## rhombohedral Co$_3$Te$_8$ in R-3
r2SCAN results
volume per atom: 24 Å^3/atom

## monoclinic W$_3$As$_4$ in C2/m
r2SCAN results
net magnetization: 0.0 μ_B/atom

## Li2ZnSiO4 in Pmn21
r2SCAN results
max. polar LO freq.: 993 cm⁻¹

## cubic In$_7$RhGeO$_8$ in F-43m, conduction electrons
HSE06 + spin-orbit coupling results
thermopower S with 1e+18 carriers/cm³ at 900 K: -439 μV/K
thermopower S with 1e+19 carriers/cm³ at 900 K: -247 μV/K
thermopower S with 1e+20 carriers/cm³ at 900 K: -94 μV/K

## rhombohedral Mg$_2$Zn$_2$S$_3$Se in R3m
HSE06 results
volume per atom: 22 Å^3/atom

## ScMgMo in P4/nmm
r2SCAN results
ε″ (interband, 3 eV): 14
ε″ (interband, 5 eV): 8.2

## hexagonal ScNi$_5$ in P6/mmm, (0001) slab
r2SCAN results
specific surface energy: 2.1 J m⁻²

## warwickite MgGaO(BO$_3$)
r2SCAN results
volume per atom: 9 Å^3/atom

## YAlO3 in Pnma, Y on Al's site, in the growth that favours it most
r2SCAN with HSE06 band edges results
remark: further charges may be stable
energy of formation for net charge +1 with the electron chemical potential at the VBM: 1.87 eV
energy of formation for net charge 0 with the electron chemical potential at the VBM: 2.77 eV
energy of formation for net charge -1 with the electron chemical potential at the VBM: 9.43 eV
energy of formation for net charge -2 with the electron chemical potential at the VBM: 16.36 eV
energy of formation for net charge -3 with the electron chemical potential at the VBM: 23.48 eV
energy of formation for net charge -4 with the electron chemical potential at the VBM: 30.46 eV

## trigonal NiCuAs$_2$ in P-3m1
r2SCAN results
number of electrons in occupied 4p states per As atom: 3.6
E$_F$-referenced center of mass of the occupied As 4p partial DOS: -4.04 eV

## Mg2Si in Fm-3m, holes
HSE06 + spin-orbit coupling results
thermopower S with 1e+18 carriers/cm³ at room temperature: 559 μV/K
thermopower S with 1e+19 carriers/cm³ at room temperature: 362 μV/K
thermopower S with 1e+20 carriers/cm³ at room temperature: 175 μV/K
thermopower S with 1e+21 carriers/cm³ at room temperature: 46 μV/K

## CuIn3N2S2 in P-4m2
PBEsol results
lowest optical phonon frequency at Γ (imaginary shown as negative): 61.79 cm⁻¹

## monoclinic TiSn(PO$_4$)$_2$ in P2$_1$/m, calculated at 300 K
r2SCAN results
κ$_L$ ∥ a (within one 100 nm grain): 2.2 W/mK
b-axis κ$_{ph}$ within one 100 nm crystallite: 3.0 W/mK
κ$_L$ ∥ c (within one 100 nm grain): 1.5 W/mK

## orthorhombic YIrGe$_2$ in Immm
r2SCAN results
unscreened free-electron (Drude) plasma energy: 3.27 eV
smallest principal Drude plasma energy ħω_p: 2.30 eV
lowest plasmon energy: 17.97 eV
opaque-surface solar absorptance α$_{sol}$: 51 %
luminous transmittance T$_{lum}$ for a 10 nm thin film: 30 %
bandwidth of hyperbolic dispersion: 0.00 eV

## monoclinic Ca$_2$NiPtO$_6$ in P2$_1$/c
r2SCAN+U results
zz component of the Ca electric-field-gradient tensor in its principal axis system: -2.20 ×10²¹ V/m²
electric field gradient asymmetry η at the calcium nucleus: 0.23
Ca quadrupolar coupling magnitude: 2.17 MHz
highest-frequency Ca NQR line: 0.462 MHz
zz component of the Ni electric-field-gradient tensor in its principal axis system: -1.48 ×10²¹ V/m²
electric field gradient asymmetry η at the nickel nucleus: 0.34

## film of tetragonal SrWO$_4$(001) on trigonal Rb$_2$PtC$_2$(10-10)
r2SCAN+rVV10 with HSE06 band edges results
VBO (film relative to the substrate): -5.74 eV
CBO (film relative to the substrate): -1.27 eV